First-principles data

Crystal & Symmetry & System & Theory & Result \\
\hline
BiAu$_2$Pd & F$\bar{4}$3m & - & r2SCAN & real relative permittivity (n² − k²) at 633 nm -0.31; ε$_2$ at 633 nm 34 \\
Pd5BiSe2 & I4/mmm & - & r2SCAN & total magnetic moment per atom 0.00 μ_B/atom \\
dinickel orthosilicate & Fd$\bar{3}$m & T = 600 K & r²SCAN+U & heat-carrier mean free path (median) 48 nm; median phonon group velocity (heat-carrying modes) 4.2 km s⁻¹; median phonon scattering time for heat-carrying modes 10 ps \\
GaY$_3$S$_6$ & Cmc2$_1$ & substitutional N impurity at the S site (N$_{\mathrm{S}}$), crystallographic site 8b, atomic coordinates (0.16, 0.23, 0.8) & HSE06 & (-/+) charge transition level above the VBM 0.88 eV; (-/+) charge transition level below the CBM 2.22 eV \\
Nb2RuTe4 & C2/m & - & r2SCAN & plasma frequency 2.13 eV; Fermi-surface rms average of v$_F$ 3.27 ×10⁵ m/s; λ × ρ$_0$ 37.6 ×10⁻¹⁶ Ω m²; minimum unscreened plasma frequency 2.00 eV; maximum Drude plasma frequency 2.25 eV; ρλ product along the best axis 35.7 ×10⁻¹⁶ Ω m² \\
Zn$_2$Mg$_2$Ba & Cmmm & - & HSE06 & V/N 26.3 Å³/atom \\
Pt2RhGe & P4/mmm & - & r2SCAN & optical reflectivity R at 450 nm 62 %; optical reflectivity R at 550 nm 65 %; optical reflectivity R at 633 nm 62 %; optical reflectivity R at 650 nm 61 % \\
VAg$_5$O$_4$F$_2$ & Amm2 & free carriers (electrons) & HSE06 + spin-orbit coupling & Seebeck coefficient at 900 K and a carrier concentration of 1e+18 cm⁻³ -665 μV/K; Seebeck coefficient at 900 K and a carrier concentration of 1e+19 cm⁻³ -467 μV/K; Seebeck coefficient at 900 K and a carrier concentration of 1e+20 cm⁻³ -271 μV/K; Seebeck coefficient at 900 K and a carrier concentration of 1e+21 cm⁻³ -95 μV/K \\
GaPdO$_2$ & R$\bar{3}$m & - & r2SCAN & optical reflectivity R at 450 nm 36 %; optical reflectivity R at 550 nm 30 %; optical reflectivity R at 633 nm 32 %; optical reflectivity R at 650 nm 32 % \\
Zr$_2$Ta$_3$C$_4$Bi$_2$ & P$\bar{3}$m1 & - & PBEsol & total magnetic moment per atom 0.00 μ_B/atom \\
C5H8LiNO4 & P2_12_12_1, No. 19 & - & r²SCAN+rVV10 & closest O–H contact distance 0.98 Å; closest N–H contact distance 1.02 Å; closest C–H contact distance 1.09 Å; closest C–O contact distance 1.25 Å; closest Li–O contact distance 1.87 Å \\
In$_3$Os & P4$_2$/mnm & - & WC & computed band-gap energy 0.43 eV \\